DFT results

Q: What does r2SCAN meta-GGA give for Ba2TiVO6 (space group P4/mmm)?
A: The volume of the unit cell is 124.9 Å³ and the number of atoms in the cell is 10.

Q: What does r2SCAN meta-GGA give for Ta2OsB2 (space group P4/mnc)?
A: The unit cell volume (Z = 4) is 237.2 Å³.

Q: What does DFT-LDA give for LiSr2AuO4 (space group P4/mmm)?
A: The unit cell volume is 106.1 Å³ and the number of formula units Z is 1.

Q: What does MACE-MPA-0 (machine-learned potential) give for CSi11 (space group C2)?
A: The cell volume V (Z = 2) is 443.8 Å³ and the volume per atom is 18.49 Å³.